| Compound | Symmetry | Theory | Remark | Result |
|---|---|---|---|---|
| BaLa2ZnO5 | I4/mcm, No. 140 | r²SCAN | - | unit-cell volume 552.6 Å³; number of atoms in the cell 36 |
| ordered Cs0.5Rb0.5VP2 | F-43m, No. 216 | PET-MAD-S 1.6 (machine-learned potential) | - | cell volume V 1031 Å³; number of atoms in the cell 32 |
| HfPt2Se3Te3 | P3m1, No. 156 | HSE06+D3(BJ) | - | unit cell volume (9 atoms) 202.3 Å³; volume per atom 22.48 Å³ |
| chromium disulfide (CrS2) | Pa-3, No. 205 | HSE06 | - | volume of the conventional unit cell 192.5 Å³; number of atoms in the cell 12 |
| Li2SrCu2N2 | I41/amd, No. 141 | r²SCAN | - | unit cell volume 376.9 Å³; number of formula units Z 4; volume per atom 13.46 Å³ |
| GaSe2 | P-1, No. 2 | rVV10 | doubtful: it relaxed to a cell whose proportions differ from the given one's by over 8% | cell volume 158.3 Å³; number of atoms in the cell 6 |
| Re2CoGa | F-43m, No. 216 | PBEsol | - | unit cell volume (Z = 4) 215.2 Å³; volume per atom 13.45 Å³ |
| PbMnO(BO3) | Pnma | r²SCAN | - | volume of the conventional unit cell (Z = 4) 348.0 Å³ |